Compound  Symmetry  Theory  Result
Ag2AlSnSe4  I-4  r2SCAN+rVV10  magnetisation μ0M 0.042 T; spin polarisation at the Fermi level 26 %
K2Cr3As3  Amm2  r2SCAN  magnetisation μ0M 0.16 T; spin polarisation at the Fermi level -21 %
CaZrV2O7  C2  r2SCAN+U  magnetisation μ0M 0.15 T
NaMnCl5  C2/c  r2SCAN+U+rVV10  magnetisation μ0M 0.22 T; spin polarisation at the Fermi level 100 %
HfCo5  F-43m  r2SCAN  magnetisation μ0M 1.21 T; spin polarisation at the Fermi level -53 %
Sr5InGa2  I4/mcm  r2SCAN  magnetisation μ0M 0.016 T; spin polarisation at the Fermi level 42 %
UOSeBr  R3m  r2SCAN+rVV10  magnetisation μ0M 0.13 T
Na4CuO3  Cc  r2SCAN+U  magnetisation μ0M 0.10 T
Ni15PtAl4  P4/mmm  r2SCAN  magnetisation μ0M 0.33 T; spin polarisation at the Fermi level -65 %
VFeCoNi  Pmmm  r2SCAN  magnetisation μ0M 0.48 T; spin polarisation at the Fermi level -89 %
Ca3Ni8Zn  R3m  r2SCAN  magnetisation μ0M 0.13 T; spin polarisation at the Fermi level -56 %
MgTa5Ru6  Immm  r2SCAN  magnetisation μ0M 0.051 T; spin polarisation at the Fermi level 40 %
CoRh2Pt5  Fmmm  r2SCAN  magnetisation μ0M 0.62 T; spin polarisation at the Fermi level -15 %
Fe3Pd4Cu2  C2/m  r2SCAN  magnetisation μ0M 1.04 T; spin polarisation at the Fermi level -48 %
Ba2MnIrO6  Fm-3m  r2SCAN+U  magnetisation μ0M 0.17 T
La4NiSn3  Pmm2  r2SCAN  magnetisation μ0M 0.001 T; spin polarisation at the Fermi level 10 %